Computed values

## La3Ni8Y in R3m
r²SCAN results
mean interband ε2 from 800 to 2500 nm: 54

## NbRh2Ta5 in P-4m2
r²SCAN results
mean interband ε2 from 800 to 2500 nm: 58

## AuBTi in Cmcm
r²SCAN results
mean interband ε2 from 800 to 2500 nm: 24

## LaGaP in C2/m
r2SCAN+rVV10 results
mean interband ε2 from 800 to 2500 nm: 14

## AlPt12Sn3 in P4/mmm
r²SCAN results
mean interband ε2 from 800 to 2500 nm: 23

## Ga3Hf2Zn3 in Pmmm
r²SCAN results
mean interband ε2 from 800 to 2500 nm: 10

## MoPdP2 in P63/mmc
r²SCAN results
mean interband ε2 from 800 to 2500 nm: 24

## Ba2CuPdSn4 in Amm2
r²SCAN results
mean interband ε2 from 800 to 2500 nm: 24

## CrMnCuAu in I-4m2
r²SCAN results
mean interband ε2 from 800 to 2500 nm: 16

## Pr3MnBi5 in P63/mcm
r2SCAN+rVV10 results
mean interband ε2 from 800 to 2500 nm: 31

## Zr2Mo2C3 in C2/m
r²SCAN results
mean interband ε2 from 800 to 2500 nm: 28

## B2CCo2Gd in I4/mmm
r²SCAN results
mean interband ε2 from 800 to 2500 nm: 32

## CFeNiSc2 in P4/mmm
r²SCAN results
mean interband ε2 from 800 to 2500 nm: 29

## Cu14Se10Tl5 in C2/m
r²SCAN results
mean interband ε2 from 800 to 2500 nm: 3.8

## BaMgSi2Zn in I-4m2
r²SCAN results
mean interband ε2 from 800 to 2500 nm: 12

## GeSeTe2Y4 in P2/m
r2SCAN+rVV10 results
mean interband ε2 from 800 to 2500 nm: 7.5

## Ge3MoPd2 in Pmc2_1
r²SCAN results
mean interband ε2 from 800 to 2500 nm: 22

## Al3AuIr2Zr3 in P-62m
r²SCAN results
mean interband ε2 from 800 to 2500 nm: 25

## MgAu6Sb in P4/mmm
r²SCAN results
mean interband ε2 from 800 to 2500 nm: 49

## Ba2MgSn7 in P-4m2
r²SCAN results
mean interband ε2 from 800 to 2500 nm: 37

## La4RuS2Se in P2/m
r2SCAN+rVV10 results
mean interband ε2 from 800 to 2500 nm: 9.6

## IrSc3Si2Y3 in P-62m
r²SCAN results
mean interband ε2 from 800 to 2500 nm: 31

## CN7Ti8 in Fm-3m
r²SCAN results
mean interband ε2 from 800 to 2500 nm: 15

## Ni2MnAl in I4/mmm
r²SCAN results
mean interband ε2 from 800 to 2500 nm: 7.4

## LaTiIr2Zn in I-4m2
r²SCAN results
mean interband ε2 from 800 to 2500 nm: 40

## YNiCu2Ga4 in R-3m
r²SCAN results
mean interband ε2 from 800 to 2500 nm: 27

## CuNi2Sc4 in R-3m
r²SCAN results
mean interband ε2 from 800 to 2500 nm: 35

## AgLaNiSn2 in P4/nmm
r²SCAN results
mean interband ε2 from 800 to 2500 nm: 24

## BaCuSn2Zn in I-4m2
r²SCAN results
mean interband ε2 from 800 to 2500 nm: 16

## Ag6Al in C2/m
r²SCAN results
mean interband ε2 from 800 to 2500 nm: 25

## YPd2Ag in P4/mmm
r²SCAN results
mean interband ε2 from 800 to 2500 nm: 32

## Au7Pd5Sr in Imm2
r²SCAN results
mean interband ε2 from 800 to 2500 nm: 38